First-principles data

r²SCAN run on Hf3PbC2Bi (#10) finished: net magnetic moment per formula unit = 0.00 μB